Simulation summary

Within r2SCAN+rVV10, TlBrF (space group Pm, no. 6) is found to have an area-normalized exfoliation energy of 18.1 meV Å⁻², an E_exf per atom of 80 meV per atom, a ΔV_vac across the monolayer of 0.98 eV, a layer thickness d (between outermost atomic centres) of 2.95 Å and a centre-to-centre layer separation in the crystal of 5.59 Å. Within r2SCAN+rVV10, TlCl (space group Cmcm) is found to have an area-normalized exfoliation energy of 21.1 meV Å⁻², an E_exf per atom of 104 meV per atom, a monolayer E_vac − E_VBM of 5.69 eV and a monolayer electron affinity of 1.81 eV. Within r2SCAN+rVV10, Al(OH)3 (alumina trihydrate) (space group P21/c, no. 14) is found to have an area-normalized exfoliation energy of 48.3 meV Å⁻², an E_exf per atom of 75 meV per atom, a monolayer E_vac − E_VBM of 6.29 eV and a monolayer electron affinity of 0.91 eV. Sn3Sb2Te3 (space group R3m, no. 160) was studied in r2SCAN+rVV10, where its area-normalized exfoliation energy equals 38.0 meV Å⁻² and its exfoliation energy excluding the vdW contribution equals 20.9 meV Å⁻². Ni2MnTe3 (space group Pmmn) was studied in r2SCAN+rVV10, where its area-normalized exfoliation energy equals 27.3 meV Å⁻² and its exfoliation energy excluding the vdW contribution equals 10.22 meV Å⁻². Within vdW-DF3-opt2, 3R-NbS2 (space group R3m) is found to have an area-normalized exfoliation energy of 26.2 meV Å⁻². Within r2SCAN+rVV10, VRuBi (space group P4/nmm, no. 129) is found to have an area-normalized exfoliation energy of 34.8 meV Å⁻², an E_exf per atom of 55 meV per atom, a monolayer DOS at E_F of 0.59 per eV per atom, a work function W of the 2D sheet of 3.53 eV and a layer thickness d (between outermost atomic centres) of 8.10 Å. NaNO3 (nitrate of soda) (space group R-3, no. 148) was studied in r2SCAN+rVV10, where its area-normalized exfoliation energy equals 14.1 meV Å⁻². YTe3 (yttrium tritelluride) (space group Cmcm, no. 63) was studied in r2SCAN+rVV10, where its area-normalized exfoliation energy equals 23.49 meV Å⁻². Within r2SCAN+rVV10, Bi2TeS5 (space group Pmmn, no. 59) is found to have an area-normalized exfoliation energy of 32.2 meV Å⁻² and an exfoliation energy excluding the vdW contribution of 17.75 meV Å⁻². AgSeF5 (space group Pnma) was studied in r2SCAN+rVV10, where its area-normalized exfoliation energy equals 19.1 meV Å⁻², its E_exf per atom equals 33 meV per atom, its monolayer E_vac − E_VBM equals 7.28 eV, its monolayer electron affinity equals 3.73 eV and its layer thickness d (between outermost atomic centres) equals 6.42 Å. Within r2SCAN+rVV10, Ni5GaSe2 (space group I4/mmm, no. 139) is found to have an area-normalized exfoliation energy of 27.1 meV Å⁻², an E_exf per atom of 43 meV per atom, a monolayer DOS at E_F of 0.33 per eV per atom, a work function W of the 2D sheet of 4.96 eV and a layer thickness d (between outermost atomic centres) of 6.48 Å.